Task: estimate the DFT (r2SCAN) result for an isolated Sr solute atom in C8Nb15Sr (space group Cm).
Answer: dissolution energy of the dopant 4.59 eV, dopant solution energy at the solubility limit 4.59 eV, change in supercell volume induced by a single dopant atom 8.8 Å3 and vacancy–solute binding energy Eb 1.15 eV